Calculated properties

SrNdGaO4 [Cmcm]
functional: r2SCAN
unit cell volume (28 atoms): 365.1 Å³
volume per atom: 13.04 Å³

ZrScSi2As2 [P4mm]
functional: optB86b-vdW
unit cell volume: 109.0 Å³
number of formula units Z: 1

CuTeCl [P1]
functional: r2SCAN
unit cell volume: 275.1 Å³
number of formula units Z: 3

Ga7P4As3 [Cm]
functional: PBEsol
unit cell volume (28 atoms): 592.0 Å³